{"formula": "orthorhombic BaCaPtAs2", "sg": "Pmmn", "xc": "DFT (r2SCAN)", "mass density [g/cm^3]": 6.94, "decomposition energy (negative if stable) [meV per atom]": 52, "crystal binding energy relative to isolated atoms [eV per atom]": 4.27, "total density of states (TDOS) at E_F [per eV per atom]": 0.03}
{"formula": "trigonal ordered In0.5Ga0.5S0.5Se0.5", "sg": "P3m1", "case": "(0001) plane strained biaxially by +1.5%", "xc": "rev-vdW-DF2", "calculated smallest valence-to-conduction band gap at the same k-point [eV]": 0.363}